Computed values

Calculations on Ba3TaTi2O9 (space group P-3m1) with MACE-MPA-0 (machine-learned potential) yield a unit cell volume (15 atoms) of 203.7 Å³.